Computed values

## La3CmO7 (Cmcm)
r2SCAN shifted to the HSE06 gap results
na(589 nm): 2.52
real part of the refractive index for E ∥ b at 589 nm: 2.49
c-axis refractive index at 589 nm: 2.21